DFT results

| Formula | Space group | Theory | Total spin moment [μB/formula unit] |
|---|---|---|---|
| Mo₂PbO₇ | Cmc2₁ | r²SCAN | 0.00 |